DFT-r2SCAN predicts that Ag<sub>3</sub>(AsO<sub>4</sub>)<sub>2</sub> (P2<sub>1</sub>/c, no. 14) has a constant-volume specific heat capacity at 298 K of 0.416 J/g·K.

TPSS gives intermetallic W<sub>3</sub>Al<sub>5</sub> (Pmmm, no. 47) (using the Nb<sub>3</sub>Al<sub>5</sub> cell parameters) a density of states within about 0.2 eV of the Fermi energy of 0.708 states/eV per atom.